Calculations on Ga2Te2S (Imm2, no. 44) with r2SCAN+rVV10 and r2SCAN yield a k²_max (thickness-shear mode) of 4.8 %, a largest effective transverse piezoelectric coefficient of a clamped film of 0.20 C/m² and a maximum energy harvesting figure of merit of 0.46 GPa.
With r2SCAN meta-GGA, we obtain for La2Pd8Sb (Amm2, no. 38) a Drude plasma frequency of 2.89 eV, a root-mean-square Fermi velocity of 4.22 ×10⁵ m/s, a ρ0 × λ of 26.8 ×10⁻¹⁶ Ω m², a minimum plasma frequency of 2.21 eV, a maximum plasma frequency of 3.66 eV and a resistivity scaling figure of merit ρλ for the best axis of 17.2 ×10⁻¹⁶ Ω m².
With optB88-vdW, we obtain for a two-dimensional crystal of ordered GeS0.5Te0.5 (Pmc21, no. 26) (1 layer) (remark: doubtful) a CBM depth below vacuum of 3.51 eV.
Calculations on HoTl (Pm-3m, no. 221) with r2SCAN meta-GGA yield an average on-site IFC (Ho) of 71 N/m and an average on-site IFC (Tl) of 59 N/m.
With r2SCAN meta-GGA, we obtain for La8Te (P-62m, no. 189) a product of resistivity and electron mean free path along the least favourable axis of 29.1 ×10⁻¹⁶ Ω m² and a spin polarization of the current of -23 %.
Calculations on PdCr2Ta4Se12 (C2/m) with HSE06 hybrid DFT yield a calculated band gap of 0.00 eV.
Calculations on hafnium nitride/gallium arsenide (001) with r2SCAN meta-GGA yield an interface energy of 0.98 J/m².
With r2SCAN+U, we obtain for SnV3O9 (Cc, no. 9) a TC of 9.2 K, a magnetic transition temperature (MFA) of 14 K, a Weiss temperature of 14 K, a magnon band width of 13 meV, a spin wave stiffness parameter Dsw of 36 meV Å² and an Aex of 0.07 pJ/m.